DFT results

- TaAl₃/In₂AsP(001) stack: r2SCAN with HSE06 band edges (remark: this method failed its lab check) electron barrier -0.12 eV, hole barrier 0.87 eV
- PdPtCuGa (F4̄3m, #216): r2SCAN interband ε2 (0.5 eV) 67, interband ε2 (0.75 eV) 23, interband ε2 (1 eV) 10, interband ε2 (1.25 eV) 8.8, interband ε2 (1.5 eV) 12, interband ε2 (2 eV) 12
- C₁₆H₁₂FIO₂S (P1̄, #2): r2SCAN+rVV10 shifted to the HSE06 gap refractive index at long wavelengths 1.83, electronic permittivity 3.34, refractive index at 589 nm 1.88, birefringence at long wavelengths 0.267, birefringence at 589 nm 0.306, Abbe number 20
- In₂SiO₅ (C2/c, #15): G₀W₀@r2SCAN (with r2SCAN's spin-orbit coupling added) calculated least direct gap by G0W0 with spin-orbit coupling 4.14 eV, calculated excess of the least direct gap over the band gap by G0W0 with spin-orbit coupling 0.03 eV
- Ag₂CdSiTe₄ (I4̄2m, #121): TM mean electron mass 0.07 electron masses
- Pb₇TiO₁₆ (Immm, #71): HSE06 energy of formation -1.03 eV per atom
- AlVO₄ (P1̄, #2), substitutional F impurity at the O site, crystallographic site 2i, (x, y, z) = (0.25, 0.8, 0.53): r2SCAN with HSE06 band edges (remark: further charges may be stable) zero phonon line (hole capture at charge 0) 2.81 eV, relaxation energy (hole capture at charge 0) 1.05 eV, mean phonon energy (hole capture at charge 0) 84 meV, lower bound on the Huang Rhys factor (hole capture at charge 0) 12.4, classical barrier to nonradiative capture (hole capture at charge 0) 0.75 eV, emission peak if radiative (hole capture at charge 0) 1.77 eV
- CoF₃ (P4/mbm, #127): r2SCAN+U electron density of states mass 34 m_e, effective density of conduction states at 300 K 5e+21 per cm³, distance to the next conduction band of its spin 0.00 eV, hole mass 8.2 m_e, hole density of states mass 32 m_e, effective density of valence states at 300 K 4.6e+21 per cm³
- SrAl2Sn2 (I4/mmm): r2SCAN states at the Fermi level 0.33 per eV per atom
- zinc-blende SiGe, defect pair of a Ge monovacancy and an interstitial F atom, ordered arrangement of the alloy atoms: HSE06 (remark: v_Ge–F_i can rearrange into a lower defect) transition level above valence band (-1/-2) 1.03 eV, transition level below conduction band (-1/-2) 0.07 eV
- orthorhombic NiGe: r2SCAN highest mode slope 3.0 cm-1/GPa, highest mode Gruneisen parameter 1.60, least Gruneisen parameter of modes from 50 cm-1 0.9, bulk modulus 147 GPa
- AsOF (Pna21), +3% uniaxial strain along [001]: GLLB-SC calculated band gap 6.56 eV